First-principles data

According to r2SCAN+U, Sr3Cr4O7 (space group Cmmm) has a total magnetic moment of 0.00 μB per formula unit. According to r²SCAN, CsReI2Cl2 (space group C2/c) has a total spin moment of 0.00 μB per formula unit.